DFT results

KBiSnI6 (space group P312); r²SCAN+rVV10; effective mass of electrons in the (001) plane: 0.97 m0; electron effective mass along c: 1.1 m0
tetragonal Ni6Pd (space group I4/mmm, no. 139), Co(Ni) center (site 2 of 3), 1 in 30; N12 (remark: doubtful: it includes the strain energy of another functional's geometry); energy of substitution: -0.06 eV
trigonal Al2MgO6Sn (space group P-3m1, no. 164); LAK; optical transition energy (median): 11.30 eV
(0 0 1)-oriented monoclinic BaBi2F8 surface (space group C2/m, no. 12), top layer half a layer of BaF2, then F, from the bulk band edges; r2SCAN; surface ionization energy: 6.76 eV